Simulation summary

[r2SCAN] In3Pt2PdLa3 in P-62m: Re(ε) at 633 nm = -4.4, ε_2 at 633 nm = 19
[r2SCAN] InIr2Zr2 in P4/mbm: Re(ε) at 633 nm = 1.0, ε_2 at 633 nm = 18